formula & symmetry & case & functional & remark & result \\
\hline
tetragonal Sc$_{5}$As$_{3}$P & #129 & - & PBEsol, fully quasi-harmonic & - & average linear CTE at 300 K from full quasi-harmonic PBEsol calculations 10.7 ppm/°C \\
hexagonal Li$_{4}$(HF$_{2}$)F$_{3}$ & #187 & - & DFT (PBE) & - & crystal density 2.42 g/cm³; cohesive energy (E$_{coh}$) 4.13 eV/atom \\
monoclinic Sr$_{2}$(CO$_{3}$)(SeO$_{3}$) & #11 & - & r2SCAN meta-GGA & - & mean atomic volume 14.3 Å³ per atom \\
Ge, doped with 10^19.85 cm⁻³ Ga, grown at 900 °C & - & - & HSE (25% exact exchange in Si, 33% in Ge) defect energies with mass action & in holes, at the solubility limit & log₁₀(doping limit/cm⁻³) 20.72 \\
monoclinic HfSi$_{2}$CGe$_{2}$ & #8 & - & RPBE & doubtful & average DOS within approximately ±0.2 eV of the Fermi level 0.345 states/eV per atom \\
cubic intermetallic LuScAl$_{2}$ & #225 & - & PBEsol with the coupling to phonons & - & electronic specific heat coefficient γ 4.20 mJ/(mol K²) \\
trigonal ordered Ga$_{0.5}$Al$_{0.5}$N (11$\bar{2}$0) & #156 & 9.4 Å thick & DFT-LDA & - & VBM depth below vacuum 6.12 eV \\
NaNiInF6 & P-31c & - & r2SCAN+U & - & crystal density 4.28 g/cm³; energy relative to the most stable decomposition products 18 meV atom⁻¹ \\